Simulation summary

At the r²SCAN level, La2FeNi3As4 (lanthanum iron nickel arsenide) (space group P-4m2) shows a number of electrons in occupied 5d states per La atom of 2.3, a number of electrons in occupied 4f states per La atom of 0.2, a normalized first moment of the occupied La 4f projected density of states about E_F of -2.04 eV, a number of electrons in occupied 3d states per Fe atom of 6.7, a normalized first moment of the occupied Fe 3d projected density of states about E_F of -2.74 eV and a number of electrons in occupied 3d states per Ni atom of 8.9. At the r²SCAN level, Ti2Pt2AlSb (titanium platinum aluminum antimonide) (space group I-42d) (evaluated at temperature T = 300 K) shows a κ_L of 15 W m-1 K-1, an isotopically pure κ_ph of 16 W m-1 K-1, a lattice thermal conductivity including grain-boundary scattering (100 nm grains) of 6.4 W m-1 K-1, a phononic thermal diffusivity of 7.6 mm²/s, a heat capacity at constant volume (C_v) of 2.03 MJ/(m³ K) and a specific-heat-weighted anharmonic phonon linewidth in percent of frequency of 0.52.